Simulation summary

Task: estimate the r2SCAN+rVV10 result for the (001) facet of monoclinic Ba<sub>2</sub>P<sub>7</sub>Br in P2<sub>1</sub>/m (terminated by P over P and Ba).
Answer: half the trace of the surface stress tensor (tensile positive) 0.3 N/m